Computed values

Compound  Symmetry  Method  Result
AlGaS2SrTe2  Pnc2, no. 30  r2SCAN  conventional cell volume 407.2 Å³; number of atoms in the cell 14
GaIr2Ti  Fm-3m, no. 225  LDA  conventional cell volume 223.5 Å³; number of formula units Z 4; volume per atom 13.97 Å³
half-Heusler NiSbSc  -  SevenNet-0 (machine-learned potential)  conventional cell volume (12 atoms) 229.8 Å³
Au2O8Pd5  P-1, no. 2  r2SCAN  conventional cell volume (15 atoms) 198.8 Å³; volume per atom 13.25 Å³